Q: What does r2SCAN give for rhombohedral HoCu3Br6 (R3, rhombohedral) (remark: 4f moments left out)?
A: The magnetic moment per formula unit is 0.00 μB.

Task: estimate the r2SCAN result for tetragonal PrNdSb (I4/mmm, tetragonal) (remark: 4f moments left out).
Answer: magnetic moment per formula unit 0.82 μB

Task: estimate the r2SCAN+rVV10 result for Fe2AlGe2 (P3m1).
Answer: magnetic moment per formula unit 0.00 μB

Task: estimate the r2SCAN result for rhombohedral Li2Mo3Se4 (R-3, rhombohedral).
Answer: magnetic moment per formula unit 0.00 μB

Q: What does r2SCAN give for Co4Be3Ge (Im-3m)?
A: The magnetic moment per formula unit is 0.00 μB.

Task: estimate the r2SCAN+rVV10 result for monoclinic Sn2SiTe6 (P21/c, monoclinic).
Answer: magnetic moment per formula unit 0.00 μB

Q: What does HSE06 give for orthorhombic barium metasilicate (Pna21, orthorhombic)?
A: The magnetic moment per formula unit is 0.00 μB.

Task: estimate the r2SCAN+U result for trilayer nickelate La-438.
Answer: magnetic moment per formula unit 0.00 μB